Na2HgGeTe4 (space group I-4) by HSEsol -> cell volume (Z = 2) 562.4 Å³
V-Rh compound V4Rh5 (space group I4/mmm) by r²SCAN+D3(BJ) -> unit cell volume 240.3 Å³, number of atoms in the cell 18
GaP (gallium phosphide) by DFT-PBEsol -> unit cell volume (8 atoms) 160.7 Å³, volume per atom 20.08 Å³
SrPbBr2I2 (space group C2/m) by PET-OMAD-S+D3(BJ) (machine-learned potential) -> cell volume V 447.5 Å³, number of formula units Z 2
Gd2S3-type Y2O3 by DFT (r2SCAN) -> unit cell volume (20 atoms) 256.2 Å³
ScS2 (scandium sulfide) (space group C2/m) by MS0 -> unit cell volume 239.5 Å³, number of formula units Z 4, volume per atom 19.96 Å³
Sr5Al2Sb6 (strontium aluminum antimonide) (space group Pbam) by r²SCAN+rVV10 -> volume of the unit cell (Z = 2) 846.6 Å³, volume per atom 32.56 Å³
LuThTeBr5 (space group Pm) by rev-vdW-DF2 -> volume of the unit cell 246.6 Å³, number of atoms in the cell 8
Cs2SnH5F (space group I4mm) by SevenNet-0 (machine-learned potential) -> unit cell volume 360.7 Å³, number of formula units Z 2, volume per atom 20.04 Å³
AgReO4 (silver rhenium oxide) (space group I41/a) by hybrid DFT (HSE06) -> cell volume 358.1 Å³, number of formula units Z 4
Pt2Ni2GeSi3 (space group Pm) by DFT-PBE -> volume of the conventional unit cell (8 atoms) 113.4 Å³
PdZnAs (space group F-43m) by MACE-MPA-0 (machine-learned potential) -> unit cell volume (Z = 4) 213.7 Å³
C2As2F12N2Te4 (space group P21/c) by PET-MAD-S 1.6+D3(BJ) (machine-learned potential) -> volume of the conventional unit cell 805.2 Å³, number of formula units Z 2, volume per atom 18.30 Å³
Ba2CoO4 (space group P21/c) by r²SCAN+U -> conventional cell volume (28 atoms) 475.2 Å³, volume per atom 16.97 Å³
Au-In compound Au8In (space group I4/mmm) by DFT-PBEsol -> cell volume V 316.8 Å³, number of formula units Z 2
Sn7Ge4Si (space group P3m1) by DFT (r2SCAN) -> cell volume V 356.2 Å³, number of atoms in the cell 12
ZrTiBSe (space group P-6m2) by DFT (r2SCAN) -> unit-cell volume (8 atoms) 127.7 Å³, volume per atom 15.96 Å³
In3AlN3Sb (space group Cm) by DFT (LDA) -> unit cell volume (Z = 2) 275.3 Å³, volume per atom 17.20 Å³
Ce3AgS6 (cerium silver sulfide) (space group Cmc21) by DFT (r2SCAN) -> conventional cell volume (Z = 4) 961.6 Å³
SrAgBi (space group P63mc) by DFT (r2SCAN) -> unit cell volume (Z = 2) 181.1 Å³
NaAlSe2 (sodium aluminum selenide) (space group I4/mcm) by DFT (r2SCAN) -> unit cell volume (16 atoms) 370.1 Å³
Ra2ZrSe4 (radium zirconium selenide) (space group I4/mmm) by DFT (r2SCAN) -> unit-cell volume 461.0 Å³, number of formula units Z 2
BaSrBiFeO6 (space group F-43m) by r²SCAN+U -> unit cell volume (Z = 4) 549.6 Å³
ScTeS (space group C2/m) by DFT (r2SCAN) -> cell volume V (Z = 4) 330.0 Å³
Sr4ZrTi3O12 (strontium zirconium titanium oxide) (space group I4mm) by hybrid DFT (HSE06) -> unit cell volume 498.4 Å³, number of formula units Z 2
Hf-Zn-Al compound Hf5Zn4Al (space group P4/mmm) by MS-B86bl -> unit cell volume (10 atoms) 178.2 Å³
Ti-Fe-Zn-In compound Ti6Fe4ZnIn (space group I4/mmm) by MACE-MPA-0 (machine-learned potential) -> volume of the unit cell (24 atoms) 349.8 Å³
TlSe-type TlS by DFT (r2SCAN) -> volume of the conventional unit cell 428.2 Å³, number of atoms in the cell 16
Mg3CdO4 (magnesium cadmium oxide) (space group Pmn21) by DFT (r2SCAN) -> unit cell volume (16 atoms) 204.8 Å³
AlTeF (space group P-1) by HSE06+D3(BJ) -> conventional cell volume 128.7 Å³, number of formula units Z 2
Li3PdNb2O4 (lithium palladium niobium oxide) (space group R-3m) by DFT (r2SCAN) -> unit cell volume (hexagonal axes, Z = 3) 315.0 Å³, volume per atom 10.50 Å³
Ag4TaNb3O12 (silver tantalum niobium oxide) (space group Im-3m) by DFT (r2SCAN) -> unit-cell volume 496.9 Å³, number of atoms in the cell 40, volume per atom 12.42 Å³